Simulation summary

FSbSeSr (C2/m), wavelength: 1378, thickness: 10 by r2SCAN → fraction of incident solar radiation absorbed by a flat surface 50 %, visible light transmittance of a film 10 nm thick 78 %, hyperbolic bandwidth 1.01 eV, polarization contrast in reflectance at 1378 nm 72 points
Co2KSe2 (I4/mmm) by r²SCAN+rVV10 → fraction of incident solar radiation absorbed by a flat surface 73 %, plasmonic figure of merit −ε′/ε″ at 1064 nm 0.00, optical reflectivity at a wavelength of 1064 nm 29 %, visible light transmittance of a film 10 nm thick 53 %, polarization contrast in reflectance at 1064 nm 11 points
ZnC2 (P-6m2) by r²SCAN+rVV10 → fraction of incident solar radiation absorbed by a flat surface 51 %, plasmonic figure of merit −ε′/ε″ at 633 nm 0.00, optical reflectivity at a wavelength of 633 nm 27 %, polarization contrast in reflectance at 633 nm 21 points
BaPdAl2 (Cmcm) by r2SCAN → fraction of incident solar radiation absorbed by a flat surface 44 %, plasmonic figure of merit −ε′/ε″ at 633 nm 0.28, optical reflectivity at a wavelength of 633 nm 48 %, visible light transmittance of a film 10 nm thick 45 %, polarization contrast in reflectance at 633 nm 16 points
AlCaZn (Imma) by r2SCAN → fraction of incident solar radiation absorbed by a flat surface 29 %, plasmonic figure of merit −ε′/ε″ at 300 nm 0.31, optical reflectivity at a wavelength of 300 nm 47 %, visible light transmittance of a film 10 nm thick 30 %
Ni2P2Y (I4/mmm) by r2SCAN → fraction of incident solar radiation absorbed by a flat surface 48 %, plasmonic figure of merit −ε′/ε″ at 633 nm 0.00, optical reflectivity at a wavelength of 633 nm 46 %, polarization contrast in reflectance at 633 nm 7 points, intermediate-to-maximum principal plasma frequency ratio 0.87, visible light transmittance of a film 10 nm thick 32 %
Mg2Hg (P4/nmm) by r2SCAN → fraction of incident solar radiation absorbed by a flat surface 20 %, plasmonic figure of merit −ε′/ε″ at 800 nm 0.58, optical reflectivity at a wavelength of 800 nm 71 %, visible light transmittance of a film 10 nm thick 21 %, polarization contrast in reflectance at 800 nm 2 points, intermediate-to-maximum principal plasma frequency ratio 1
Ba2Rh2I (P63/mmc) by r2SCAN → fraction of incident solar radiation absorbed by a flat surface 61 %, plasmonic figure of merit −ε′/ε″ at 633 nm 0.00, optical reflectivity at a wavelength of 633 nm 42 %, visible light transmittance of a film 10 nm thick 45 %, polarization contrast in reflectance at 633 nm 23 points, average interband ε_2 from 800 to 2500 nm 8.5